When Pb4Sn11TaTe16 (Cm) is calculated with DFT-HSE06, the calculated band gap Eg is 0.00 eV.
We ran r²SCAN+rVV10 on Sn5CaCl12 (C2/m) and found that its E_hull is 84 meV per atom, its cohesive energy Ec is 3.36 eV/atom, its ρ is 3.37 g/cm^3 and its formation enthalpy with spin-orbit coupling is -1.390 eV/atom.